Computed values

| Formula | Space group | Case | Theory | Remark | Result |
|---|---|---|---|---|---|
| Cs$_{10}$PdP$_4$S$_{16}$ | P4$_2$/mmc | vacancy-mediated Cs self-diffusion, ion charge: 1, path: the easiest | HSE06 on a learned potential's paths | - | migration energy barrier 0.54 eV |
| monoclinic ZrO$_2$ | - | S–vacancy pair moving on the O sublattice, neutral charge state | RPA+ on HSE06's orbitals | In HSE06, in the smaller cell, the end of a hop relaxed to below the form that HSE06's barrier counts from, so that barrier may be too low by about 0.1 eV; this method missed its lab check | migration energy along the [0 1 0] direction 2.61 eV |
| BAs | - | Pd migration by the interstitial mechanism, zinc-blende, charge 0 | r2SCAN | this method missed its lab check | migration energy barrier for 3D percolation 1.06 eV |
| SiC | - | W migration by the interstitial mechanism, 3C, charge +1, unpaired electrons: 1 | RPA+ on r2SCAN's orbitals | r2SCAN's own value at that k-point differs by 0.40 eV from that with the cell's usual sampling, so the defect's levels disperse or its state differs; this method missed its lab check | migration energy barrier for 3D percolation 1.57 eV |